Computed values

formula; symmetry; functional; remark; magnetic moment [μB/formula unit]
Cs₂Zn₁₀P₃Br₁₃; Cm; r2SCAN+rVV10; -; 0.00
CsAuSiTe₃; P2₁3; r2SCAN+rVV10; -; 0.00
NdMn₂Si₂; I4/mmm; PBEsol+U; other calculations of this phase find no net moment; 6.45
FeNiAs; P6̄2m; TPSS; not the ground state; 2.03
PaOsSn; P6̄2m; r²SCAN; -; 0.00
K₂CuVSe₄; Fddd; r2SCAN+rVV10; -; 0.00
CaMg₃Nb₅; C2/m; r²SCAN; -; 0.00
CaLaCoNbO6; Pc; r2SCAN+U; -; 0.00
Na2Zr6Ta3C6O6; C2/m; r²SCAN; -; 0.00
PbReO₃; Imma; r²SCAN; -; 0.00
Pb₄MnSe₂Te₃; I4mm; r2SCAN+rVV10; not the ground state; 5.0
BaOs₂O₆; P3̄1m; r²SCAN; -; 0.00
Cu₂ZnSiTe₃S; Cm; HSE06; -; 0.00
CoPdNi2; P2/m; PBE; another spin order may be lower; 3.49
Ba3Mo2O2(PO4)4; P-1; r2SCAN+U; -; 2.00
LiVCoGe; F4̄3m; PBE; -; 1.0
WHfV₂O₈; Cmmm; r²SCAN; another spin order may be lower; 4.00
VS2; Fmm2; r2SCAN+D3(BJ); other calculations of this phase find no net moment; 0.98
WPt₁₂; Im3̄; r²SCAN; -; 0.00
Mn₃HgS₄; Pmm2; LDA; not the ground state; 14.91
RbCo(SeO₄)₂; P1̄; r2SCAN+U; -; 4.00
VRe₂; I4/mmm; PBE; -; 0.00
K₂MgCl₄; I4/mmm; r²SCAN; -; 0.00
Cu₂Al₂TeSe₃; C2; HSE06; -; 0.00
Fe2InSi; P4/mmm; PBEsol+SOC; another spin order may be lower; 1.41
cubic perovskite LaCuO₃; -; r2SCAN+U+rVV10; -; 0.00
SrPrCoO₄; I4mm; r2SCAN+U; 4f moments left out; 0.00
MnIn₂O₄; Imma; r2SCAN+U; -; 0.00
Y₂Co₁₂Ni₅; C2/m; r²SCAN; -; 22.98
gamma-MnSe; -; WC; not the ground state; 5.00
Ni₄TaW₃O₁₆; P2; r²SCAN; the magnetic order is undecided; 7.03
ScMnBO₄; Pmc2₁; PBE+U; -; 0.00